First-principles data

cubic vanadium rhodium antimonide VRhSb [F-43m] by SCAN (remark: other calculations of this phase find no net moment) → total spin moment 1.00 μB/formula unit
trigonal Ni-Fe-Pd-Co compound Ni3Fe4Pd2Co3 [P321] by PBE (remark: another spin order may be lower) → magnetic moment per formula unit 18.60 μB
rhombohedral SnAu6Ge3Si6P12 [R3m] by r2SCAN → total spin moment per formula unit 0.00 μB
tetragonal nickel thorium oxide Ni2Th7O12 [I4/mmm] by r2SCAN → net moment per formula unit 0.00 μB